compound & symmetry & case & functional & result \\
\hline
(100) A15 Ta₃Au surface & - & a half layer of Ta termination above Ta₂Au & r2SCAN & mean tensile surface stress (τ_11 + τ_22)/2 2.7 N/m \\
CdGaSbS & R3m & - & a fit to the RPA's screening (on r2SCAN's bands) & screening wavenumber 1.18 Å⁻¹ \\
La₆BiP₂S₃ & C2/m, monoclinic & - & r2SCAN+rVV10 & formation energy per atom -2.04 eV atom⁻¹ \\
Pd4Ag3Sb & I4/mmm & - & HSE06 & calculated band-gap energy (incl. SOC) 0.00 eV \\